Simulation summary

CuGeF$_6$ (space group P$\bar{1}$); r2SCAN+U (remark: the magnetic order is undecided); total moment μ$_{tot}$: 0.00 μB per formula unit